{"compound": "cubic AlNiFeTi", "space_group": "F-43m, #216", "system": "(001) biaxial strain, ε = +3%", "method": "PBEsol+DMFT", "electronic specific-heat coefficient γ [mJ/(mol K²)]": 11.780}
{"compound": "TiCoNiCu", "system": "(110) film, about 8 Å thick, with Al for the outermost Cu", "method": "PBEsol+DMFT", "electronic specific-heat coefficient γ [mJ/(mol K²)]": 5.696}